Calculated properties

| compound | symmetry | system | functional | remark | mean electron mass [electron masses] |
|---|---|---|---|---|---|
| cesium bismuth telluride (CsBi4Te6) | C2/m, #12 | -1% biaxial strain in the (100) plane | PBEsol | doubtful: the gap is so narrow that the bands may be inverted | 0.15 |